DFT results

We ran DFT-r2SCAN on orthorhombic MnRh<sub>5</sub> (No. 38) and found that its (ρλ)_max (worst transport axis) is 12.2 ×10⁻¹⁶ Ω m².
We ran DFT-r2SCAN on Sc5Rh (C2/m) and found that its (ρλ)_max (worst transport axis) is 57.8 ×10⁻¹⁶ Ω m².
When monoclinic PtCu<sub>3</sub>Au (No. 15) is calculated with DFT-r2SCAN, the (ρλ)_max (worst transport axis) is 11.5 ×10⁻¹⁶ Ω m².
When orthorhombic NbWB (No. 63) is calculated with DFT-r2SCAN, the (ρλ)_max (worst transport axis) is 16.6 ×10⁻¹⁶ Ω m².
When orthorhombic Co<sub>2</sub>Pd<sub>4</sub>As<sub>3</sub> (No. 38) is calculated with DFT-r2SCAN, the (ρλ)_max (worst transport axis) is 39.2 ×10⁻¹⁶ Ω m².
When orthorhombic Y<sub>2</sub>PtCu (No. 31) is calculated with DFT-r2SCAN, the (ρλ)_max (worst transport axis) is 21.6 ×10⁻¹⁶ Ω m².
We ran DFT-r2SCAN on triclinic Ti<sub>2</sub>Nb<sub>3</sub>Pd (No. 2) and found that its (ρλ)_max (worst transport axis) is 20.0 ×10⁻¹⁶ Ω m² and its spin polarization of the current is -1 %.
We ran DFT-r2SCAN on rhombohedral Ti<sub>8</sub>C<sub>3</sub>O<sub>3</sub>N (No. 166) and found that its (ρλ)_max (worst transport axis) is 22.8 ×10⁻¹⁶ Ω m².
When tetragonal ScAl<sub>2</sub>Sn (No. 139) is calculated with DFT-r2SCAN, the (ρλ)_max (worst transport axis) is 15.2 ×10⁻¹⁶ Ω m².
We ran DFT-r2SCAN on YMoC2 (Pnma) and found that its (ρλ)_max (worst transport axis) is 28.0 ×10⁻¹⁶ Ω m².
When YMn6As4 (yttrium manganese arsenide) (P-6m2) is calculated with DFT-r2SCAN, the (ρλ)_max (worst transport axis) is 46.7 ×10⁻¹⁶ Ω m² and the spin polarization of the current is 7 %.
When TiPd6Cu5 (Cmmm) is calculated with DFT-r2SCAN, the (ρλ)_max (worst transport axis) is 18.7 ×10⁻¹⁶ Ω m².
We ran DFT-r2SCAN on hexagonal TmPtAs (No. 194) and found that its (ρλ)_max (worst transport axis) is 46.0 ×10⁻¹⁶ Ω m².
We ran DFT-r2SCAN on Ta2Nb2Pd (I4/mmm) and found that its (ρλ)_max (worst transport axis) is 15.4 ×10⁻¹⁶ Ω m².
When Hf3PdPt2Zn2Al (Amm2) is calculated with DFT-r2SCAN, the (ρλ)_max (worst transport axis) is 50.1 ×10⁻¹⁶ Ω m².
When Sr2Rh2Ge (C2/c) is calculated with DFT-r2SCAN, the (ρλ)_max (worst transport axis) is 45.9 ×10⁻¹⁶ Ω m².